Compound	Space group	Method	Result
monoclinic MgZn3O4	C2/m	rigid-ion Morse (force field)	volume of the conventional unit cell 146.7 Å³; number of formula units Z 2
monoclinic CaTiF5	C2/c	r2SCAN+U	volume of the conventional unit cell 418.9 Å³; number of formula units Z 4; volume per atom 14.96 Å³
cubic BaCaScTaO6	F-43m	rSCAN	volume of the conventional unit cell 536.5 Å³; number of formula units Z 4
tetragonal ScRuCoP2	I-4m2	r2SCAN+rVV10	volume of the conventional unit cell 135.0 Å³; number of atoms in the cell 10
monoclinic ScGa2BN4	Pm	SevenNet-0 (machine-learned potential)	volume of the conventional unit cell (Z = 1) 86.32 Å³; volume per atom 10.79 Å³
orthorhombic Cd3MnTe4	Pmn2_1	HSE06	volume of the conventional unit cell (16 atoms) 552.6 Å³
tetragonal SrMg2Ge	P4/nmm	r²SCAN	volume of the conventional unit cell 1216 Å³; number of formula units Z 12
tetragonal Y2AgAu3In2	P-4m2	PET-MAD-S 1.6 (machine-learned potential)	volume of the conventional unit cell (Z = 1) 169.1 Å³; volume per atom 21.14 Å³
trigonal W2VS4Te2	P3m1	rev-vdW-DF2	volume of the conventional unit cell (9 atoms) 184.5 Å³
cubic BeO (beryllium oxide)	F-43m	SevenNet-l3i5+D3(BJ) (machine-learned potential)	volume of the conventional unit cell (8 atoms) 54.57 Å³
orthorhombic Ag2HgSiSe2Te2	Fmm2	PBEsol	volume of the conventional unit cell 890.8 Å³; number of formula units Z 4; volume per atom 27.84 Å³
trigonal LaZn2Ge2	P-3m1	HSE06	volume of the conventional unit cell (5 atoms) 111.3 Å³
tetragonal NiFe	I4_1/amd	MACE-MPA-0 (machine-learned potential)	volume of the conventional unit cell 92.03 Å³; number of formula units Z 4
rhombohedral InAl7As5P3	R3m	PBEsol	volume of the conventional unit cell (hexagonal axes, 48 atoms) 1081 Å³
monoclinic ScIn4I7	C2/m	r2SCAN+rVV10	volume of the conventional unit cell (Z = 2) 928.8 Å³; volume per atom 38.70 Å³
monoclinic SiGeAs2O	P2_1	MACE-MPA-0 (machine-learned potential)	volume of the conventional unit cell (Z = 2) 218.0 Å³